Simulation summary

* NaPuMoO4(SO4) in I-4: r²SCAN+U d<sub>NN</sub>(S–O) 1.49 Å, d<sub>NN</sub>(Mo–O) 1.77 Å, d<sub>NN</sub>(Pu–O) 2.39 Å, d<sub>NN</sub>(Na–O) 2.48 Å
* In(SeO<sub>3</sub>)(OH) in P-1, triclinic: r²SCAN d<sub>NN</sub>(H–O) 0.97 Å, d<sub>NN</sub>(Se–O) 1.67 Å, d<sub>NN</sub>(In–O) 2.09 Å
* PdAu<sub>2</sub>Ga<sub>4</sub> in C2/m, monoclinic: r²SCAN d<sub>NN</sub>(Ga–Ga) 2.54 Å, d<sub>NN</sub>(Pd–Ga) 2.55 Å, d<sub>NN</sub>(Au–Ga) 2.56 Å
* Sr<sub>2</sub>BiMgO<sub>6</sub> in P2<sub>1</sub>/c, monoclinic: r²SCAN d<sub>NN</sub>(Mg–O) 2.07 Å, d<sub>NN</sub>(Bi–O) 2.08 Å, d<sub>NN</sub>(Sr–O) 2.54 Å
* Pd12CuIn3 in P4/mmm: r²SCAN d<sub>NN</sub>(Pd–Cu) 2.69 Å, d<sub>NN</sub>(Pd–Pd) 2.69 Å, d<sub>NN</sub>(Pd–In) 2.81 Å
* SeOF<sub>2</sub> in P2<sub>1</sub>, monoclinic: r²SCAN+rVV10 d<sub>NN</sub>(Se–O) 1.77 Å, d<sub>NN</sub>(Se–F) 1.78 Å
* PuO(PO<sub>4</sub>) in Pnma, orthorhombic: r²SCAN+U d<sub>NN</sub>(P–O) 1.53 Å, d<sub>NN</sub>(Pu–O) 2.04 Å
* Ag<sub>2</sub>ZnIn in P4/mmm, tetragonal: r²SCAN d<sub>NN</sub>(Ag–Zn) 2.72 Å, d<sub>NN</sub>(Ag–In) 2.99 Å